Calculated properties

formula; space group; functional; result
Cs2BrClF2; I4mm; DFT-PBEsol; volume of the unit cell (Z = 2) 348.8 Å³
C49 ZrSi2; -; PBE0; "volume of the unit cell (Z = 4) 198.2 Å³; volume per atom 16.52 Å³"